DFT results

We ran r²SCAN on IrRhRuNb (Pmmm) and found that its nearest neighbours (Nb–Ru) is 2.73 Å and its nearest neighbours (Rh–Ir) is 2.73 Å.
When the (01-12) surface of TcMo2 (P-3m1) is calculated with r2SCAN+rVV10, the surface energy is 3.43 J/m2.
When Sn3PdSr3Ge2 (P-62m) is calculated with r²SCAN, the bulk modulus is 53 GPa.
When NaAuO2 (Cmcm) (at 300 K) is calculated with r²SCAN, the lattice thermal conductivity (a) is 2.0 W/(m K), the lattice thermal conductivity (b) is 2.7 W/(m K) and the lattice thermal conductivity (c) is 13 W/(m K).